When HoGa (Cmcm, no. 63) is calculated with r2SCAN meta-GGA, the Ho 5d orbital occupancy per atom is 1.9, the mean energy of the filled holmium 5d states measured from the Fermi level is -1.67 eV, the Ga 4s orbital occupancy per atom is 1.1, the mean energy of the filled gallium 4s states measured from the Fermi level is -6.24 eV, the Ga 4p orbital occupancy per atom is 2.4 and the mean energy of the filled gallium 4p states measured from the Fermi level is -1.90 eV.

When Co₂AsP (Pmn2₁, no. 31) is calculated with r2SCAN meta-GGA, the Co 3d orbital occupancy per atom is 8.0, the mean energy of the filled cobalt 3d states measured from the Fermi level is -2.45 eV, the As 4s orbital occupancy per atom is 1.7, the mean energy of the filled arsenic 4s states measured from the Fermi level is -12.36 eV, the As 4p orbital occupancy per atom is 3.5 and the mean energy of the filled arsenic 4p states measured from the Fermi level is -5.07 eV.

When V₅Co (Cmmm, no. 65) is calculated with r2SCAN meta-GGA, the V 3d orbital occupancy per atom is 4.0, the mean energy of the filled vanadium 3d states measured from the Fermi level is -1.57 eV, the Co 3d orbital occupancy per atom is 7.8 and the mean energy of the filled cobalt 3d states measured from the Fermi level is -2.57 eV.

When YbCu₄Cd (F4̄3m, no. 216) is calculated with r2SCAN meta-GGA, the Yb 5d orbital occupancy per atom is 2.8, the mean energy of the filled ytterbium 5d states measured from the Fermi level is -3.07 eV, the Yb 4f orbital occupancy per atom is 13.7, the mean energy of the filled ytterbium 4f states measured from the Fermi level is -0.35 eV, the Cu 3d orbital occupancy per atom is 9.8 and the mean energy of the filled copper 3d states measured from the Fermi level is -3.06 eV.

We ran r2SCAN meta-GGA on B1 scandium nitride and found that its Sc 3d orbital occupancy per atom is 1.4, its centroid of the occupied Sc 3d PDOS (E_VBM = 0) is -2.58 eV, its N 2p orbital occupancy per atom is 4.3 and its centroid of the occupied N 2p PDOS (E_VBM = 0) is -2.52 eV.

When Li₂PtO₃ (lithium platinate) (C2/m, no. 12) is calculated with r2SCAN meta-GGA, the Pt 5d orbital occupancy per atom is 7.7, the centroid of the occupied Pt 5d PDOS (E_VBM = 0) is -3.64 eV, the O 2p orbital occupancy per atom is 5.0 and the centroid of the occupied O 2p PDOS (E_VBM = 0) is -3.46 eV.

When Cs₂Co₂PdSe₄ (Fmmm, no. 69) is calculated with r2SCAN+rVV10, the Cs 5p orbital occupancy per atom is 6.0, the centroid of the occupied Cs 5p PDOS (E_VBM = 0) is -9.10 eV, the Co 3d orbital occupancy per atom is 7.7, the centroid of the occupied Co 3d PDOS (E_VBM = 0) is -1.71 eV, the Pd 4d orbital occupancy per atom is 9.1 and the centroid of the occupied Pd 4d PDOS (E_VBM = 0) is -2.98 eV.

When C₁₅H₈Br₂O₃ (P1̄, no. 2) is calculated with r2SCAN+rVV10, the Br 4p orbital occupancy per atom is 5.0 and the centroid of the occupied Br 4p PDOS (E_VBM = 0) is -2.54 eV.